[GGA-PBEsol] Dy3 In5 Pd1 [P-62m] (remark: another spin order may be lower): net moment = 14.24 μB/formula unit
[r²SCAN] Ta3Ir4Al [P4/mmm]: magnetic moment = 0.00 μB/formula unit
[r²SCAN] C5 F2 La2 N4 Si7 [Cmc2_1]: total magnetic moment = 0.00 μB/formula unit
[GGA-PBE] Fe2 Ni1 Pt1 [Pmmm]: net moment per formula unit = 6.54 μB
[r²SCAN] Er1 In1 Sc1 [P6_3/mmc] (remark: 4f moments left out): magnetic moment = 0.8 μB/formula unit
[GGA-PBE] PtAl2O4H [R-3m]: net magnetic moment = 0.00 μB per formula unit
[r²SCAN] Be1 Ge2 Ni2 [P-3m1]: magnetic moment = 0.00 μB/formula unit
[r2SCAN+D4] S1 Si1 Te1 [P2_1/c]: total spin moment per formula unit = 0.00 μB
[r²SCAN] Au1 In2 Na1 [Cmcm]: total spin moment per formula unit = 0.00 μB
[r²SCAN] Cl1 N1 O6 [C2/c]: total magnetization = 0.00 μB per formula unit
[HSE06+D3] kesterite-type Cu2ZnGeTe4: total magnetic moment = 0.00 μB/formula unit
[r²SCAN] Cu2 Ge1 Si1 Th1 [I4mm]: total spin moment = 0.00 μB/formula unit